Simulation summary

HSE06 predicts that TiNbO4 (P-4m2) (remark: another spin order may be lower) has a magnetic moment of 1.00 μB per formula unit.